At the SG4 level, tetragonal Pt4Ag3Sn in #139 (under biaxial strain of +2.4% in the (110) plane) shows a volume of 16.4 Å^3/atom. According to DFT (r2SCAN), the (100) surface plane of cubic PdIn in #221 (Pd termination above In) has a work function φ of 4.64 eV.